First-principles data

| formula | method | remark | result | experiment |
|---|---|---|---|---|
| Au(111) on Sr-ended SrVO3(001) (cubic perovskite structure) | r²SCAN+rVV10 | - | work of interfacial separation per unit area 1.23 J/m²; work of adhesion W_ad (at most 2γ_metal) 1.23 J/m²; Young's contact angle 90 deg | - |
| orthorhombic HfSi(001)/cubic CeO2(111) interface | r²SCAN+rVV10 | this method failed a lab check: work of separation | interface separation energy 2.35 J/m² | - |
| orthorhombic SrCaGe(001)/tetragonal SnO2(100) interface | r²SCAN+rVV10 | - | interface separation energy 2.43 J/m²; shortest interfacial contact distance 1.99 Å; potential step due to the interface dipole -3.28 eV | - |
| hexagonal Co(0001)/hexagonal ZnO(0001)A interface | r²SCAN+rVV10 | this method failed a lab check: work of separation | interface separation energy 2.35 J/m² | - |
| Cu3Au(111) on B-ended MoB2(0001) (rhombohedral MoB2 structure) | r²SCAN+rVV10 | - | work of interfacial separation per unit area 2.89 J/m²; work of adhesion W_ad (at most 2γ_metal) 2.89 J/m²; Young's contact angle 39 deg; interfacial distance 1.93 Å | - |
| Pnma TcP3(100) on I-42d MgSiAs2(100) | r²SCAN+rVV10 | - | interface separation energy 1.53 J/m²; shortest interfacial contact distance 2.25 Å; potential step due to the interface dipole 0.121 eV | - |
| cubic Laves phase LuIr2(100)/layered perovskite Ca3Ti2O7(100) interface | r²SCAN+rVV10 | this method failed a lab check: work of separation | interface separation energy 1.90 J/m² | - |
| tetragonal Ba2OTe(001)/tetragonal Cu2ZnSiTe4(110) interface | r²SCAN+rVV10 | - | interface separation energy 0.49 J/m²; shortest interfacial contact distance 2.54 Å; potential step due to the interface dipole -1.37 eV | - |
| trigonal Ta2C(0001)/tetragonal AgLaOS(001) interface | r²SCAN+rVV10 | this method failed a lab check: work of separation | interface separation energy 2.56 J/m² | - |
| body-centered cubic Mo(110)/orthorhombic NiSi(011) interface, coincidence cell 2 | r²SCAN+rVV10 | - | interface separation energy 3.95 J/m²; shortest interfacial contact distance 2.34 Å; contact potential difference V_CPD -0.105 eV | - |
| cubic SrMg(110)/cubic ZnTe(110) interface | r²SCAN+rVV10 | this method failed a lab check: work of separation | interface separation energy 1.30 J/m² | - |
| face-centered cubic Au(111)/orthorhombic BiTaO4(010) interface | r²SCAN+rVV10 | this method failed a lab check: work of separation | interface separation energy 0.472 J/m² | - |
| rhombohedral GeSb2Te4(0001)/orthorhombic MgB4(100) interface | r²SCAN+rVV10 | - | interface separation energy 0.46 J/m²; shortest interfacial contact distance 2.94 Å | - |
| CuZn(110) on RuSi(110) (caesium chloride structure) | r²SCAN+rVV10 | - | work of interfacial separation per unit area 2.98 J/m²; work of adhesion W_ad (at most 2γ_metal) 2.98 J/m²; Young's contact angle 32 deg; interfacial distance 2.11 Å | - |
| diamond-structured C(111)/Pb(001) interface | r²SCAN+rVV10 | this method failed its lab check | work of interfacial separation per unit area 0.44 J/m²; work of adhesion W_ad (at most 2γ_metal) 0.44 J/m²; Young's contact angle 94 deg | Pb on C (graphite): work of adhesion = 0.075 J/m² (liquid metal, contact angle) |
| tetragonal K2HgO2(001)/monoclinic Sc2Si2O7(110) interface | r²SCAN+rVV10 | - | interface separation energy 0.56 J/m²; shortest interfacial contact distance 2.04 Å; potential step due to the interface dipole -3.34 eV | - |
| LiCl(001)/Ta(110) interface | r²SCAN+rVV10 | this method failed a lab check: a work of adhesion's change between two substrates | work of interfacial separation per unit area 0.46 J/m²; work of adhesion W_ad (at most 2γ_metal) 0.46 J/m²; Young's contact angle 147 deg | - |
| P4/mbm Nb3B2(100) on Im-3m Cr(110) | r²SCAN+rVV10 | - | interface separation energy 4.33 J/m²; shortest interfacial contact distance 2.10 Å; contact potential difference V_CPD -0.24 eV | - |
| body-centered cubic W(110)/cubic CdTe(110) interface | r²SCAN+rVV10 | this method failed a lab check: work of separation | interface separation energy 1.89 J/m² | - |
| face-centered cubic Al(110)/rhombohedral CaGa2As2(11-20) interface | r²SCAN+rVV10 | this method failed a lab check: work of separation | interface separation energy 1.25 J/m² | - |
| CaF2-type NiSi2(111)/trigonal MgAl2C2(0001) interface | r²SCAN+rVV10 | this method failed a lab check: work of separation | interface separation energy 1.48 J/m² | - |
| palmierite-type Ba3V2O8(01-15)/tetragonal CuInSe2(103) interface | r²SCAN+rVV10 | - | interface separation energy 0.891 J/m²; shortest interfacial contact distance 2.18 Å; potential step due to the interface dipole -1.71 eV | - |
| cubic SrF2(110)/monoclinic LaTaO4(100) interface | r²SCAN+rVV10 | - | interface separation energy 1.63 J/m²; shortest interfacial contact distance 2.43 Å; potential step due to the interface dipole -1.26 eV | - |
| cubic HfRu(100)/orthorhombic Ti6Ge5(110) interface | r²SCAN+rVV10 | - | interface separation energy 4.23 J/m²; shortest interfacial contact distance 2.34 Å; contact potential difference V_CPD -0.799 eV | - |
| fcc Co(100)/tetragonal InBi(001) interface | r²SCAN+rVV10 | - | interface separation energy 1.20 J/m²; shortest interfacial contact distance 2.76 Å; contact potential difference V_CPD 0.06 eV | - |
| hexagonal MoC(10-10)/cubic Fe(100) interface | r²SCAN+rVV10 | - | interface separation energy 5.00 J/m²; shortest interfacial contact distance 2.03 Å; contact potential difference V_CPD 1.56 eV | - |
| rutile-structured TiO2(101)/Rh(001) interface | r²SCAN+rVV10 | this method failed a lab check: a work of adhesion's change between two substrates | work of interfacial separation per unit area 1.97 J/m²; work of adhesion W_ad (at most 2γ_metal) 1.97 J/m²; Young's contact angle 111 deg | - |
| Fdd2 PtF4(100) on P-6m2 GaSe(0001), fit 2 | r²SCAN+rVV10 | - | interface separation energy 0.435 J/m²; shortest interfacial contact distance 2.78 Å | - |
| I-42d MgGeP2(110) on F-43m SiGe(110) | r²SCAN+rVV10 | - | interface separation work (W_sep) 2.34 J/m²; shortest interfacial contact distance 2.25 Å; interface dipole barrier -0.59 eV | - |
| tetragonal CuGaS2(101)/SnSe(100) [Pnma] interface | r²SCAN+rVV10 | - | interface separation energy 0.385 J/m²; shortest interfacial contact distance 2.40 Å; potential step due to the interface dipole 0.619 eV | - |
| Pm-3m SrTl(111) on Pnma NdBO3(011) | r²SCAN+rVV10 | this method failed a lab check: work of separation | interface separation energy 1.27 J/m² | - |
| W(110) on NbB(111) (CrB structure) | r²SCAN+rVV10 | - | work of interfacial separation per unit area 5.20 J/m²; work of adhesion W_ad (at most 2γ_metal) 5.20 J/m²; Young's contact angle 71 deg; interfacial distance 1.86 Å | - |